- YZrN2 (yttrium zirconium nitride) [#166]: r2SCAN net magnetic moment 0.00 μB per formula unit
- Sc3NbMn8 intermetallic [#1]: r2SCAN net magnetic moment 0.00 μB per formula unit
- CdTaBF10 [#14]: r2SCAN net magnetic moment 0.00 μB per formula unit
- 1T-molybdenum disulfide: r2SCAN+rVV10 net magnetic moment 0.00 μB per formula unit
- SrCuRuO6 (strontium copper ruthenium oxide) [#5]: r2SCAN+U net magnetic moment 1.00 μB per formula unit
- Ba3Ta3O10 [Cmcm]: r2SCAN net magnetic moment 0.00 μB per formula unit
- TbNiGa4 [Cmcm]: r2SCAN (remark: 4f moments left out) net magnetic moment 0.00 μB per formula unit
- Nb3Ge2 [P4/mbm]: r2SCAN+rVV10 net magnetic moment 0.00 μB per formula unit